{"formula": "As2BaPd2", "sg": "P21/m", "xc": "DFT (r2SCAN)", "plasma frequency [eV]": 4.03, "RMS Fermi velocity [×10⁵ m/s]": 4.91, "λ × ρ0 [×10⁻¹⁶ Ω m²]": 16.7, "smallest principal plasma frequency [eV]": 1.48, "Drude plasma energy (maximum over directions) [eV]": 4.82, "ρλ along the most favorable axis [×10⁻¹⁶ Ω m²]": 11.7}
{"formula": "In (101) (I4/mmm)/ZnSnP2 (101) (I-42d) junction", "xc": "r²SCAN+rVV10", "remark": "this method failed a lab check: work of separation", "ideal work of separation [J/m^2]": 1.02}